Within GGA-PBE, corundum-type In2O3 is found to have a volume of the conventional unit cell (hexagonal axes, Z = 6) of 394.7 Å³.